Calculated properties

## SnSiGe2 in P1
r2SCAN+rVV10 results
computed largest energy gap near the Fermi level: 0.319 eV
computed gap between the highest occupied and lowest unoccupied levels: 0.319 eV

## intermetallic MgHf2In3 in Cmmm, No. 65
r²SCAN results
C44: 62.9 GPa
C55: 74.7 GPa
C66: 52.2 GPa

## β-trisilicon tetranitride, (P_Si–Si_N) defect complex
r²SCAN results
remark: P_Si–Si_N(-1) can rearrange into a lower defect; P_Si–Si_N(-2) can rearrange into a lower defect; P_Si–Si_N can rearrange into a lower defect
ε(-/2-) − Ev: 4.30 eV

## lanthanum tantalum oxide (La3TaO7) in P-1, No. 2, point defect N_O (site 6 of 7), 1/28 substitution
GGA-PBEsol results
remark: doubtful: two programs disagree under PBEsol
max. atomic spin moment ms: 0.618 Bohr magnetons

## rubidium cobalt gallium fluoride (RbCoGaF6) in P312, No. 149
r²SCAN results
max. atomic spin moment ms: 2.692 Bohr magnetons

## RbCr3S5 in C2/m, at 300 K
r²SCAN results
median velocity of phonons carrying heat along the worst-conducting direction: 1.8 km s⁻¹
median lifetime of phonons carrying heat along the worst-conducting direction: 29 ps

## francium potassium silver arsenide (FrK2Ag3As2) in R-3m, No. 166
r2SCAN+rVV10 results
volume per atom: 29 Å3/atom

## intermetallic LiMoOsGa in F-43m, No. 216
HSE results
computed bandgap: 0.0 eV